DFT results

formula, space group, method, in-plane (ab) electron effective mass [m_e], electron m* (∥ c) [m_e]
BaGa₂Te₄, P4/nbm, r²SCAN+rVV10, 0.25, 0.24